DFT results

Zr3SiO8 [I-42m, no. 121]
functional: PBE0
unit-cell volume (Z = 2): 255.4 Å³

NiAs-type NiTe
functional: LDA
unit-cell volume (4 atoms): 70.13 Å³
volume per atom: 17.53 Å³